## monoclinic ordered LuTa0.25Nb0.75O4 (P2)
r²SCAN+rVV10 results
volume of the conventional unit cell: 281.5 Å³
number of atoms in the cell: 24
volume per atom: 11.73 Å³

## tetragonal Zr-Ga-Zn compound ZrGaZn2 (I4/mmm)
DFT-PBEsol results
unit cell volume (Z = 2): 132.0 Å³